DFT results

Within PBEsol, GaInHf4N2 (P-6m2) is found to have a unit cell volume of 126.1 Å³ and a number of formula units Z of 1.
Ga4Li5 (P-3m1) was studied in MACE-MPA-0 (machine-learned potential), where its unit cell volume equals 136.6 Å³, its number of atoms in the cell equals 9 and its volume per atom equals 15.18 Å³.
SiP2 (Cmm2) was studied in r2SCAN+rVV10, where its unit cell volume (Z = 14) equals 761.0 Å³ and its volume per atom equals 18.12 Å³.
Within PBEsol, Ni6PtFe (P4/mmm) is found to have a cell volume (8 atoms) of 89.20 Å³.
Within r2SCAN+D3(BJ), PtTiS2Se2 (P-3m1) is found to have a unit-cell volume (Z = 2) of 243.7 Å³ and a volume per atom of 20.31 Å³.
Within rSCAN, HgS (P63mc) is found to have a volume of the unit cell (Z = 6) of 314.0 Å³.
Within r²SCAN, spinel In2HgS4 is found to have a volume of the unit cell (56 atoms) of 1309 Å³.
CsCl-type CaTl (Pm-3m) was studied in PET-OMAD-S (machine-learned potential), where its cell volume V (2 atoms) equals 56.00 Å³.
cubic Laves phase Al2Ca was studied in MACE-MPA-0 (machine-learned potential), where its conventional cell volume (24 atoms) equals 508.1 Å³.
Within PBE+D3(BJ), B2S2Te (P-3m1) is found to have a cell volume V (Z = 1) of 79.37 Å³.
Within PBEsol, W3TaCN3 (P3m1) is found to have a conventional cell volume (8 atoms) of 82.59 Å³.
Within r²SCAN, SnPt6Sc8Ge (Fmm2) is found to have a unit-cell volume (64 atoms) of 1235 Å³ and a volume per atom of 19.30 Å³.
Within r2SCAN+SOC, Ti4Ta2CN2 (C2) is found to have a unit cell volume of 229.6 Å³, a number of atoms in the cell of 18 and a volume per atom of 12.75 Å³.
Within AM05, SrCuPb (I41md) is found to have a volume of the unit cell (12 atoms) of 327.3 Å³.
Within PBE, AlGa4YN6 (P3m1) is found to have a unit cell volume of 150.9 Å³ and a number of atoms in the cell of 12.
Within MACE-MPA-0 (machine-learned potential), ZrSiO4 (Pmn2_1) is found to have a cell volume of 126.6 Å³, a number of atoms in the cell of 12 and a volume per atom of 10.55 Å³.
ordered Ga0.5Al0.5Sb (Pmm2) was studied in r²SCAN, where its volume of the unit cell equals 350.5 Å³ and its number of atoms in the cell equals 12.
Within r2SCAN+rVV10, GeTe (Pnma) is found to have a volume of the unit cell (Z = 4) of 215.1 Å³.
PtRb2P2 (Cmcm) was studied in r²SCAN, where its cell volume V (20 atoms) equals 580.8 Å³.
Sn2GeSiO8 (Imm2) was studied in LDA, where its volume of the conventional unit cell equals 240.9 Å³ and its number of formula units Z equals 2.
CuNiCo2 (P2_1/m) was studied in EAM (force field), where its unit cell volume (Z = 2) equals 89.86 Å³.
SiS2O8 (P-3) was studied in r2SCAN+D4, where its unit cell volume equals 122.7 Å³, its number of atoms in the cell equals 11 and its volume per atom equals 11.15 Å³.
Within HISS, Co2B3 (P63/mmc) is found to have a unit cell volume (Z = 2) of 76.18 Å³ and a volume per atom of 7.618 Å³.
Within r²SCAN, Ni2Nb3Si3Ge (Cm) is found to have a volume of the unit cell of 255.3 Å³ and a number of formula units Z of 2.
Within r²SCAN, PbIn2ZnO6 (P-6m2) is found to have a unit cell volume of 131.7 Å³, a number of formula units Z of 1 and a volume per atom of 13.17 Å³.
Fe3Pb (Pm-3m) was studied in r²SCAN, where its unit cell volume (Z = 1) equals 59.40 Å³ and its volume per atom equals 14.85 Å³.
Within r²SCAN, Mg2Zr2Ti (I4/mmm) is found to have a unit cell volume (10 atoms) of 217.5 Å³ and a volume per atom of 21.75 Å³.
Within PET-OMat-S (machine-learned potential), ScLiSe2 (P3m1) is found to have a unit-cell volume (4 atoms) of 91.11 Å³.
Within PBEsol, TaSiCSn (Pmm2) is found to have a unit cell volume of 135.7 Å³ and a number of atoms in the cell of 8.
ordered Sn0.625Ge0.375 (P-43m) was studied in r²SCAN, where its cell volume V equals 243.3 Å³ and its number of atoms in the cell equals 8.
Pd3Nb (P6_3/mmc) was studied in PET-OMat-S (machine-learned potential), where its unit cell volume equals 125.0 Å³ and its number of formula units Z equals 2.
Within PET-MAD-S 1.6 (machine-learned potential), In4TeS (Amm2) is found to have a unit cell volume of 335.2 Å³ and a number of formula units Z of 2.